Computed values

With DFT (PBEsol), we obtain for the barium strontium titanium oxide BaSr2Ti3O9 (space group P-3m1) (under uniaxial strain of +0.8% in the [11-20] direction) (remark: doubtful) a hole conductivity effective mass (directional harmonic mean) of 1.128 m₀.
Calculations on B3N2As (space group R32) with TPSS yield a hole conductivity effective mass (directional harmonic mean) of 1.032 m₀.
Calculations on ordered Sn0.5Ge0.5S2 (space group I-4) with DFT-LDA (remark: doubtful: it relaxed to a cell whose proportions differ from the given one's by over 8%) yield a hole conductivity effective mass (directional harmonic mean) of 0.467 m₀, a G_VRH of 14.55 GPa, an E_VRH of 36.48 GPa, an elastic constant C11 of 40.67 GPa and an elastic constant C12 of 5.00 GPa.
With OFR2, we obtain for the mercury vanadium oxide HgV2O6 (space group Amm2) (remark: doubtful) a hole conductivity effective mass (directional harmonic mean) of 1.971 m₀.
Calculations on CFN (space group Imm2) with EV93 (remark: doubtful) yield a hole conductivity effective mass (directional harmonic mean) of 4.611 m₀.
With TASK, we obtain for ordered Mg0.25Zn0.75Te (space group P-4m2) a hole conductivity effective mass (directional harmonic mean) of 0.335 m₀.
With r2SCAN meta-GGA, we obtain for LiAgAl2Te4 (space group I-4) a hole conductivity effective mass (directional harmonic mean) of 0.450 m₀.
With r2SCAN meta-GGA, we obtain for the zinc hafnium tin oxide Zn2HfSnO6 (space group R3) (remark: doubtful) a hole conductivity effective mass (directional harmonic mean) of 2.163 m₀.
With DFT (PBEsol), we obtain for GaAl2BAs4 (space group Amm2) a hole conductivity effective mass (directional harmonic mean) of 0.165 m₀, a G_VRH of 48.37 GPa, an E_VRH of 120.7 GPa, a Poisson's ratio (Voigt–Reuss–Hill average) of 0.248 and a Vickers hardness HV from an empirical formula of 7.304 GPa.
With DFT-LDA, we obtain for ordered ScAgTe1.75Se0.25 (space group R3m) (remark: doubtful) a hole conductivity effective mass (directional harmonic mean) of 0.429 m₀.
Calculations on ordered CuAlSe1.5Te0.5 (space group C2) with OFR2 yield a hole conductivity effective mass (directional harmonic mean) of 0.347 m₀.
Calculations on Ga2Al3AsSb4 (space group Cm) (+2% uniaxial strain along [010], other dimensions held) with r2SCAN meta-GGA yield a hole conductivity effective mass (directional harmonic mean) of 0.172 m₀, a strain energy per atom of 3.591 meV per atom and a longitudinal stress in uniaxial tension (+) or compression (−) of 2.065 GPa.
With rev-vdW-DF2, we obtain for ordered SnS0.5Se1.5 (space group Pmn2_1) (remark: doubtful) a hole conductivity effective mass (directional harmonic mean) of 1.053 m₀.
With r2SCAN meta-GGA, we obtain for the yttrium indium sulfide YInS3 (space group R3c) (remark: doubtful) a hole conductivity effective mass (directional harmonic mean) of 1.216 m₀.
Calculations on monoclinic Ba2BiTaO6 (biaxially strained by -3% in the (010) plane) with GLLB-SC yield a hole conductivity effective mass (directional harmonic mean) of 0.450 m₀.
With SOGGA, we obtain for Hg3MgZn3Se7 (space group P1) (remark: doubtful: the gap is so narrow that the bands may be inverted) a hole conductivity effective mass (directional harmonic mean) of 0.093 m₀.
With rev-vdW-DF2, we obtain for As2S2Se (space group R-3m) (+1.5% biaxial strain in the (0001) plane) (remark: doubtful) a hole conductivity effective mass (directional harmonic mean) of 0.382 m₀.
Calculations on AlB4N5 (space group I-4m2) with GFN1-xTB (tight binding) (remark: doubtful) yield a hole conductivity effective mass (directional harmonic mean) of 1.921 m₀.
Calculations on hexagonal SrNiO3 (space group P6_3/mmc) with r2SCAN meta-GGA yield a hole conductivity effective mass (directional harmonic mean) of 3.632 m₀.
Calculations on the gold chloride AuCl3 (space group P2_1/c) (biaxially strained by +1% in the (001) plane) with r²SCAN+D3(BJ) (remark: doubtful) yield a hole conductivity effective mass (directional harmonic mean) of 2.429 m₀.
Calculations on the calcium indium oxide Ca3In2O6 (space group I4/mmm) with r2SCAN meta-GGA yield a hole conductivity effective mass (directional harmonic mean) of 0.903 m₀.
With DFT (PBEsol), we obtain for TlSbF6 (space group R-3) (lattice fixed to that of TlUF6) a hole conductivity effective mass (directional harmonic mean) of 2.818 m₀.
Calculations on CaGaSbS (space group R3m) with DFT-LDA (remark: doubtful) yield a hole conductivity effective mass (directional harmonic mean) of 0.135 m₀.
With SCAN, we obtain for NaLi2AcP2 (space group P-3m1) a hole conductivity effective mass (directional harmonic mean) of 0.465 m₀ and an optical transition energy (median) of 4.366 eV.